First-principles data

CdIn2S4 in Fd-3m by r2SCAN+rVV10 => mean surface energy of the equilibrium shape 0.69 J/m², flatness of the equilibrium shape 1, elongation of the equilibrium shape 1, sphericity of the equilibrium shape 0.97, formation energy of a 5 nm particle -0.697 eV per atom
tetragonal Ba₂₄Mn₇TaO₄₀ in I4̄m2 by r2SCAN+U (remark: the magnetic order is undecided) => largest atomic moment 2.80 μB, magnetisation 0.04 T, size of the spin polarisation at Fermi level 100 %, lead of parallel spins over the best other order -2 meV per magnetic atom
Rb5Cr2S6 in C2/c by r2SCAN+rVV10 => field gradient Vzz (Cr) -2.82 ×10²¹ V/m², field gradient's asymmetry (Cr) 0.47, quadrupole coupling size (Cr) 10.2 MHz, highest NQR line (Cr) 5.30 MHz
monoclinic K₂PuBr₆ in C2/m by HSE => theoretical least direct gap 2.23 eV
tetragonal CoIr₄Ga₃ in I4/mmm by r²SCAN (remark: metallic, and in good metals electrons carry most of the heat) => bulk over shear modulus 2.37, longitudinal sound speed 4.96 km/s, transverse sound speed 2.58 km/s, mean sound speed 2.88 km/s, Debye temperature 360 K, minimum lattice thermal conductivity 0.99 W/(m K)
Ba3Ta2S8 in P2/m, holes by r2SCAN + SOC (remark: The undoped crystal's own electrons and holes change the coefficient by 10 μV/K or more up to 10¹⁸ per cm³ at 900 K, and the second set's often at heavier doping and lower temperature too. Those values hang on the gap, and on giving electrons and holes the same relaxation time. r2SCAN usually makes a gap too narrow. HSE06 gives these bands a gap of 1.36 eV) => Seebeck coefficient at 900 K (doping 1e+18 per cm³) 374 μV/K, Seebeck coefficient at 900 K (doping 1e+19 per cm³) 466 μV/K, Seebeck coefficient at 900 K (doping 1e+20 per cm³) 279 μV/K, Seebeck coefficient at 900 K (doping 1e+21 per cm³) 132 μV/K
tetragonal Nb₅VRu₂ in I4/mmm, 99Ru Mössbauer spectrum by r²SCAN => isomer shift against Ru metal (Ru) 0.11 mm/s, quadrupole coupling (Ru) 0.58 mm/s, field gradient Vzz (Ru) 7.45 ×10²¹ V/m², field gradient's asymmetry (Ru) 0.39
beta-gallium oxyhydroxide by r²SCAN => rms displacement at 298 K (H, a) 0.134 Å, rms displacement at 298 K (H, b) 0.113 Å, rms displacement at 298 K (H, c) 0.116 Å
mullite-type Bi₂Fe₂Ga₂O₉, (010) slab, top layer Bi, then 2 O and Ga, from the bulk band edges by r2SCAN+U => surface ionization energy 5.63 eV
monoclinic Sc₆As₃PS₂ in C2/m by r²SCAN => states at the Fermi level per eV per atom of its element (Sc 3d) 0.47, states at the Fermi level per eV per atom of its element (As 4s) 0.002, states at the Fermi level per eV per atom of its element (As 4p) 0.070, states at the Fermi level per eV per atom of its element (P 3p) 0.057, states at the Fermi level per eV per atom of its element (S 3p) 0.051
rhombohedral MgRhF₆ in R3̄, V_Rh⁰, Rh-rich by r²SCAN (remark: ends as Mg on Rh's site beside a vacancy of Mg) => formation energy 8.01 eV
orthorhombic HgCd₂S₃ in Cmc2₁, Hᵢ, in the growth that favours it most by r2SCAN+rVV10 with HSE06 band edges => formation energy with Fermi level in mid gap 0.83 eV
tetragonal Mn₃Ni₂ in P4/mmm by r²SCAN => mean on site force constant (Mn) 137 N/m, mean on site force constant (Ni) 141 N/m
monoclinic KY₃Ag₂Se₆ in C2/m by r2SCAN+rVV10 => nearest neighbours (Ag–Se) 2.78 Å, nearest neighbours (Y–Se) 2.80 Å, nearest neighbours (K–Se) 3.05 Å
a-Ni₄₄Pt₃₁B₁₈P₇ by r²SCAN (remark: a learned potential made the glass; this method failed its lab check) => total thermal conductivity (600 K) 12.6 W/(m K)
tetragonal BiMgTaO₆ in P4̄2₁m by r²SCAN => theoretical band gap 0.91 eV
rhombohedral cesium cadmium nitrite in R3 by r²SCAN => electron mass (in the ab plane) 19 m_e, electron mass (along c) 24 m_e
Li2YO6I in R-3 by SevenNet-0+D3(BJ) (machine-learned potential) => elastic constant C44 59.81 GPa, Poisson's ratio (Hill average) 0.285, longitudinal speed of sound in a polycrystal 6.076 km/s, transverse speed of sound in a polycrystal 3.334 km/s, elastic Debye temperature 487.4 K
AcCuSeO6 in P312, on the lattice of AcCuTeO6 by HSE => lowest optical phonon at the zone centre (negative if imaginary) 89.56 cm⁻¹
orthorhombic potassium cuprate(III) in Cmcm by r2SCAN + SOC (remark: The undoped crystal's own electrons and holes change the coefficient by 10 μV/K or more up to 10¹⁸ per cm³ at 900 K, and the second set's often at heavier doping and lower temperature too. Those values hang on the gap, and on giving electrons and holes the same relaxation time. r2SCAN usually makes a gap too narrow. HSE06 gives these bands a gap of 2.97 eV) => undoped conductivity over relaxation time (600 K) 0.00010 ×10¹⁸ per Ω m s, undoped conductivity over relaxation time (900 K) 0.010 ×10¹⁸ per Ω m s
C8H8N2O3 in P-1 by r2SCAN+rVV10 => gap slope with pressure -151 meV/GPa, theoretical gap slope with log volume 2.02 eV, theoretical least direct gap slope with log volume 1.55 eV, hydrostatic bulk modulus 13.4 GPa
Sr2LaUS6 in P21/c by r2SCAN+rVV10 => volume 26.9 Å³/atom
tetragonal Ti₃TaNi₁₂ in P4/mmm by r²SCAN => mean Bader charge (Ti) 1.47 e, mean Bader charge (Ta) 1.35 e, mean Bader charge (Ni) -0.48 e
GaAl3P4 in P-43m by r²SCAN => largest Pockels coefficient 1.10 pm/V, largest n3r 24.1 pm/V, largest n3r over the permittivity along the field 2.41 pm/V, refractive index 2.799
cubic YRhPdIn in F4̄3m, (110) slab, 9.4 Å film by DFT-LDA => density of states within about 0.2 eV of the Fermi level 0.528 states/eV per atom
rhombohedral cadmium cyanamide in R3̄m, (112̄0) slab, 12.3 Å film by sX-LDA => theoretical band gap 2.88 eV
hexagonal LuInO₃ in P6₃cm by r2SCAN+rVV10 => volume 13.4 Å³/atom
orthorhombic Zr₆O₂N in Pnnm by r²SCAN => formation energy -1.76 eV/atom
Y2Zn2Ga in Cmmm by r²SCAN => colour CIELAB (L*) 73, colour CIELAB (a*) 1, colour CIELAB (b*) -3, colour CIELAB (C*) 4
Sr2CaP2 in Cmc21 by r2SCAN+rVV10 => mean electron effective mass 0.47 m_e
cubic Sc₂NiZn in Fm3̄m by BLYP => density of states within about 0.2 eV of the Fermi level 0.717 states/eV per atom, mean Fermi velocity 3.867 10⁵ m/s
Zr2Ni2Zn in P4/mbm by r²SCAN => nearest neighbours (Ni–Ni) 2.49 Å, nearest neighbours (Zr–Ni) 2.57 Å, nearest neighbours (Ni–Zn) 2.76 Å